Calculated properties

Crystal	Symmetry	Case	Functional	Remark	Result
Zr4PTe4	C2/m, monoclinic	-	r2SCAN+rVV10	-	electronic density of states at the Fermi level N(EF) 0.30 per eV per atom
InAgTe2	I-42d, tetragonal	P = 1.5 GPa	DFT-PBEsol	-	softest optical mode frequency at q = 0 (negative if unstable) 25.00 cm⁻¹
MgPt5P	P4/mmm	-	DFT-r2SCAN	-	electrical resistivity along the a axis at 300 K 15 μΩ-cm; c-axis resistivity at 300 K 15 μΩ-cm
Li2AgAl	F-43m	-	DFT-r2SCAN	-	bulk modulus 54 GPa
EuOs2P2	I4/mmm	-	DFT-HSE06	-	calculated band-gap energy 0.00 eV
Rb2H2TeSe	Pm, monoclinic	-	r2SCAN+rVV10	-	calculated band-gap energy 2.98 eV
a-Sr0.49Si0.35La0.1Y0.06O0.903N0.351	-	-	DFT-HSE06	a learned potential made the glass	calculated band gap including tail states 3.312 eV
YbRe2	P63/mmc	-	DFT-r2SCAN	-	magnitude of ms(Yb) with SOC 0.26 μ_B
La2LiSbO6	P2_1/c, monoclinic	-	DFT-r2SCAN	-	pressure coefficient of the band gap dE_g/dP 52.3 meV/GPa; calculated bandgap volume deformation potential αV -5.00 eV; calculated change in the smallest direct energy gap per unit volumetric strain -6.44 eV; bulk modulus of elasticity 95.6 GPa
Pt3PdCo8Ni4	P3m1, trigonal	-	DFT-HSE06	-	total magnetic moment per atom 1.30 Bohr magnetons per atom
Sr2Ag2Bi2Se3S3	P-1	2 + 2 superlattice	DFT-PBEsol	-	direction-averaged hole mass mh (harmonic mean) 1.276 m_e
C15H10BrClO3	P-1	-	r2SCAN+rVV10	-	Bader volume averaged over C sites 9.8 Å^3; Bader volume averaged over H sites 6.2 Å^3; Bader volume averaged over O sites 16.1 Å^3; Bader volume averaged over Br sites 35.8 Å^3; Bader volume averaged over Cl sites 32.8 Å^3